DFT results

orthorhombic Na3AlBi2 (space group Ibam) was studied in r2SCAN+rVV10 shifted to the HSE06 gap, where its RI at 589 nm (along a) equals 3.33, its index of refraction along b at a wavelength of 589 nm equals 4.02 and its real part of the refractive index for E ∥ c at 589 nm equals 4.41.